Computed values

When the Hf0.6Ca0.4O1.37N0.15/4H-SiC interface is calculated with r2SCAN with hybrid band edges (remark: a learned potential made the glass; this method failed a lab check: barrier for electrons), the conduction-edge offset (Hf0.6Ca0.4O1.37N0.15 minus 4H-SiC) is 0.392 eV. We ran r2SCAN with HSE06 band edges on the Y2C/Si(001) interface (remark: this method failed its lab check) and found that its electron injection barrier is 0.20 eV and its hole injection barrier is 0.92 eV. We ran r2SCAN with HSE06 band edges on the LaPb3/c-BN(110) interface (remark: this method failed its lab check) and found that its electron injection barrier is 2.76 eV and its hole injection barrier is 3.02 eV. When the Ni3Si/AlGaN2(0001) interface is calculated with r2SCAN with HSE06 band edges (remark: this method failed its lab check), the electron injection barrier is 2.31 eV and the hole injection barrier is 1.88 eV. We ran r2SCAN meta-GGA on Sn in place of Ge at the interface of NiGe(010) on Ge(001) (1.55×10¹⁴ per cm²) (remark: the Fermi level reaches a band edge; an idealized interface; this method failed its lab check) and found that its barrier height for electrons (ΦB,n) is 0.33 eV and its SBH for holes is 0.03 eV. We ran r2SCAN+rVV10 with HSE06 band edges on Fm-3m Cu(111) deposited on R-3m RbErS2(0001) (remark: this method failed a lab check: a barrier's change between two metals on one substrate; 4f levels left out) and found that its electron injection barrier is 2.88 eV and its hole injection barrier is 0.29 eV. We ran r2SCAN with HSE06 band edges on YGa2 on AlGaN2(000-1) (remark: this method failed its lab check) and found that its electron injection barrier is 1.63 eV and its hole injection barrier is 2.55 eV. When Cu(111) on a bixbyite-type In2O3(110) substrate is calculated with r2SCAN+rVV10 with HSE06 band edges, the electron injection barrier is 0.01 eV. We ran r2SCAN with HSE06 band edges on CoGa on Ga2AsSb(110) (remark: this method failed a lab check: a barrier's change between two contacts on one III–V crystal; this method failed a lab check: a barrier's change between two nitrides or other such compounds on Si or Ge) and found that its electron injection barrier is 0.07 eV and its hole injection barrier is 0.34 eV. We ran r2SCAN with hybrid band edges on the Al2O3/InSb interface (remark: a learned potential made the glass; this method failed its lab check) and found that its conduction-edge offset (Al2O3 minus InSb) is 3.418 eV and its valence-edge offset (barrier for holes from InSb into Al2O3) is 3.815 eV. When Ti3SiC2 on GaP(001) is calculated with r2SCAN with HSE06 band edges (remark: this method failed a lab check: a barrier's change between two contacts on one III–V crystal; this method failed a lab check: a barrier's change between two nitrides or other such compounds on Si or Ge), the electron injection barrier is 0.967 eV and the hole injection barrier is 1.27 eV. When P6_3/mmc Hf3Al3C5(0001) deposited on P6_3/mmc SrIn2P2(0001) is calculated with r2SCAN+rVV10 with HSE06 band edges (remark: this method failed a lab check: a barrier's change between two metals on one substrate), the electron injection barrier is 0.89 eV and the hole injection barrier is 0.11 eV.